{"formula": "TlGa3Cl8", "sg": "C2/m, monoclinic", "xc": "r2SCAN+rVV10", "unit cell volume (Z = 2) [Å³]": 699.4}
{"formula": "YAlO3", "sg": "R32, rhombohedral", "xc": "PBEsol", "unit cell volume (hexagonal axes, 30 atoms) [Å³]": 339.8, "volume per atom [Å³]": 11.33}
{"formula": "Li2PbSnS2Se2", "sg": "P2, monoclinic", "xc": "PET-OMat-S (machine-learned potential)", "remark": "doubtful: it relaxed to a cell whose proportions differ from the given one's by over 8%", "unit cell volume [Å³]": 394.5, "number of atoms in the cell": 16, "volume per atom [Å³]": 24.66}
{"formula": "Ca2Sc3O6", "sg": "C2/m, monoclinic", "xc": "HISS", "unit cell volume (Z = 2) [Å³]": 280.4, "volume per atom [Å³]": 12.75}